With DFT (LDA), we obtain for B4PN3 in P-43m a ΔHf of -0.86 eV per atom.
With PET-OMAD-S (machine-learned potential), we obtain for NiRu2Ga3 in P-3m1 an atomic volume of 12.9 Å³ per atom.
With DFT-r2SCAN, we obtain for rock-salt ScSe in Fm-3m a DOS within ~0.2 eV of EF of 0.605 states/eV per atom, an avg. Fermi velocity vF of 6.624 10⁵ m/s, an isotropically averaged Drude plasma energy of 6.005 eV and a direction-averaged resistivity scaling figure of merit (ρ0λ) of 9.586 10⁻¹⁶ Ω m².
With r2SCAN+rVV10, we obtain for Rb2Mo2O7 in P21/c a magnetic moment per atom of 0.00 μB/atom.
Calculations on YGa2 in P6/mmm (+3.6% (0001) biaxial strain) with AM05 (remark: doubtful) yield a total energy per atom referenced to zero strain of 10.28 meV per atom.
Calculations on Cu3GaTe2I2 in P-4m2 with r2SCAN+rVV10 yield a theoretical density of 5.94 g/cc, an E_hull (compound itself excluded from the hull) of 34 meV per atom and a cohesive energy (E_coh) of 3.16 eV per atom.
With B3LYP, we obtain for SnSi5 in I-4m2 (+3% biaxial (001) strain at constant perpendicular cell length) a calculated energy gap of 1.54 eV.
With DFT (LDA), we obtain for NaAlSiS4 in I-4 a magnetic moment per atom of 0.00 μB/atom.
With DFT (LDA), we obtain for ordered GaAs0.75P0.25 in P-43m an atomic volume of 21.7 Å³ per atom.
Calculations on K2PdCl6 in I4/m with DFT-PBE yield a theoretical density of 2.65 g/cc, an E_hull (compound itself excluded from the hull) of -93 meV per atom and a cohesive energy (E_coh) of 2.76 eV per atom.
Calculations on Be3P2 in P42/nmc with diffusion Monte Carlo on cohesion (with LDA's fixed nodes, against r2SCAN+rVV10) yield a cohesive energy correction ΔE_coh from diffusion quantum Monte Carlo of -0.43 eV per atom.
Calculations on Gd2ZnSi3 in P63/mmc with DFT-r2SCAN yield a maximum local moment m_max of 7.10 μB, a μ_0M_s of 0.00 T, a magnitude of the spin polarization at the Fermi level of 0.0 % and an energy change from FM to the most stable non-FM ordering of -25 meV per magnetic atom.
With r2SCAN+D4, we obtain for WOBr3 in Immm a theoretical density of 5.67 g/cc. When WOBr3 (phase not stated) is measured, the density is 5.87 g/cm³.
With DFT-PBEsol, we obtain for LiH in Fm-3m a Voigt–Reuss–Hill shear modulus of 45.67 GPa, an E_Hill of 97.52 GPa, a c11 of 92.22 GPa, a c12 of 10.27 GPa and a c44 of 49.10 GPa. In the lab, it shows a shear modulus of 35 GPa (polycrystal, 298 K, 7Li isotope, ultrasound), a Young's modulus of 78.1 GPa (polycrystal, 298 K, 6Li isotope, ultrasound), a C11 of 67.5 GPa (NaCl type, single crystal, 298 K, 7Li isotope, ultrasonic), a C12 of 15 GPa (single crystal, 298 K, natural Li isotopes, adiabatic) and a C44 of 46.37 GPa (B1, single crystal, 298 K).
Calculations on NiF4 in I41md with r2SCAN+U yield a theoretical density of 4.18 g/cc and an E_hull (compound itself excluded from the hull) of 66 meV per atom.
Calculations on BeZnS2 in R3m (under uniaxial strain of +1% in the [0001] direction) with DFT (LDA) yield a calculated energy gap of 2.60 eV.
With r2SCAN+rVV10, we obtain for Na3GdF6 in P21/m an atomic volume of 12.7 Å³ per atom.
With DFT-PBEsol, we obtain for Li2Be4Al2B3 in I4/mmm a ΔHf of 0.04 eV per atom.
Calculations on GaAlN2 in R-3m (+0.8% uniaxial strain along [0001]) with DFT-PBEsol yield a mean ε_trans of -0.088 %.
With DFT-r2SCAN, we obtain for Cs2Pb2Si4O11 in C2/m a magnetic moment per atom of 0.00 μB/atom.
With DFT-PBEsol, we obtain for TaNbC2 in P-6m2 a c13 of 146.1 GPa, a c33 of 745.5 GPa, a c44 of 66.75 GPa, an isotropically averaged Drude plasma energy of 5.400 eV, a Drude ħω_p (ab-plane component) of 5.745 eV and a ħω_p,c of 4.634 eV.
With G₀W₀@r2SCAN (with r2SCAN's spin-orbit coupling added), we obtain for Ba2Ca2As2Te in R-3m a calculated smallest direct gap from G0W0 with spin-orbit coupling of 2.74 eV and a calculated minimum direct gap minus fundamental gap from G0W0 with spin-orbit coupling of 0.25 eV.
Calculations on BiTi2NCl2 in P2/m with optB86b-vdW yield a theoretical density of 5.38 g/cc, an E_hull (compound itself excluded from the hull) of 76 meV per atom and a density of states at the Fermi energy of 0.37 per eV per atom.
With diffusion Monte Carlo on cohesion (with LDA's fixed nodes, against r2SCAN), we obtain for SiPN3 in Cc a cohesive energy correction ΔE_coh from diffusion quantum Monte Carlo of 0.03 eV per atom.
Calculations on BaY2S4 in C2/m with r2SCAN+rVV10 yield a theoretical density of 4.06 g/cc and a cohesive energy (E_coh) of 5.74 eV per atom. Experimentally, BaY2S4 (CaFe2O4 type, Pnma) has a density of 4.03 g/cm³ (X-ray density).
With r2SCAN+rVV10 with independent particles and HSE06's gap, at 589 nm, we obtain for CsAsH2 in Amm2 (gap: HSE06, wavelength: 589, thickness: 500) a refractive index at 589 nm (for photon energies below the direct gap) of 2.08 and a birefringence Δn at 589 nm for a photon energy below the direct gap of 0.041.
Calculations on ordered GeTe0.5Se0.5 in Cm with DD-RSH-CAM with spin-orbit coupling yield a calculated energy gap of 0.64 eV.
Calculations on Cs3AgSi4 in Pmmn (temperature: 300) with Boltzmann equation in PET-MAD, on a structure that the potential relaxed and DFT didn't yield a coherence fraction κC/κL at 300 K (MLIP, BTE) of 25 %, a fraction of the scattering of heat-carrying phonons arising from four-phonon (4ph) processes at 300 K in a Boltzmann transport calculation with a machine learning interatomic potential (MLIP) of 16 % and a phonon mean free path at 50% cumulative lattice thermal conductivity at 300 K (BTE, machine-learning potential) of 3.1 nm.
Calculations on NbPSe in Immm with r2SCAN+rVV10 yield a theoretical density of 6.44 g/cc, an E_hull (compound itself excluded from the hull) of 40 meV per atom, a cohesive energy (E_coh) of 5.20 eV per atom and a density of states at the Fermi energy of 0.36 per eV per atom.
With DFT-r2SCAN, we obtain for a two-dimensional crystal of PdNb2S3Se3 (biaxially strained in plane by +4.8%) a mean nearest-neighbor separation of 2.480 angstrom, a height difference Δz between the highest and lowest atoms of 3.330 angstrom, a shortest Se–neighbor distance in the first coordination shell of 2.498 angstrom and a first-shell Se bond distance (max.) of 3.509 angstrom.
Calculations on LaRe4Ge2 in I41/amd with DFT-r2SCAN yield a magnetic moment per atom of 0.00 μB/atom.
With isotropic Eliashberg theory in PBEsol, we obtain for TiTe in P4/nmm a Tc (isotropic Migdal–Eliashberg) of 0.0 K.